Simulation summary

[r2SCAN] cubic NdPd₃S₄ in Pm-3n, cubic: bulk modulus B = 112 GPa